r2SCAN gives Y$_{5}$BiS$_{4}$ [C2/m] a D(E$_{F}$) of 0.45 per eV per atom.
r2SCAN+rVV10 gives Ba$_{2}$Bi [I4/mmm] a D(E$_{F}$) of 0.41 per eV per atom.
r2SCAN predicts that TiCu$_{6}$Be$_{6}$ [Immm] has a D(E$_{F}$) of 0.47 per eV per atom.
r2SCAN predicts that Au$_{7}$Al$_{5}$ [C2/m] has a D(E$_{F}$) of 0.28 per eV per atom.